Simulation summary

Compound, Symmetry, Functional, Remark, ΔH_mix relative to GeGaSbSe (P3m1) and GeGaSbS (P3m1) [meV atom⁻¹]
Ge3Ga3Sb3SeS2, "P31m, trigonal", PBEsol+D3(BJ), doubtful: it relaxed to a cell whose proportions differ from the given one's by over 8%, -0.893